DFT results

With r²SCAN, we obtain for a vacancy of O next to interstitial H in α-quartz GeO2 [P3121] a metastable transition level above valence band (+2/+1) of 0.58 eV, a metastable transition level above valence band (+1/0) of 3.77 eV and a metastable transition level above valence band (0/-1) of 3.64 eV.